- LaZn2Al6 in P4/mmm, #123: r²SCAN unit cell volume (9 atoms) 163.6 Å³
- NbCoNiAl in F-43m, #216: HSE06 (remark: doubtful) cell volume V 214.3 Å³, number of formula units Z 4
- GaAlAs2 in Cm: PET-MAD-S 1.6 (machine-learned potential) volume of the unit cell 366.0 Å³, number of formula units Z 4
- TiNb2Mn3 in P4/mmm, #123: PET-OMat-S (machine-learned potential) cell volume V 84.39 Å³, number of atoms in the cell 6, volume per atom 14.07 Å³